Computed values

1. Zn3TeS2 (space group Cc), sulfur interstitial, in the growth that favours it most: r²SCAN with HSE06 band edges (remark: further charges may be stable) formation energy with Fermi level at valence band top (charge +2) 2.27 eV, formation energy with Fermi level at valence band top (charge 0) 2.82 eV, formation energy with Fermi level at valence band top (charge -2) 7.01 eV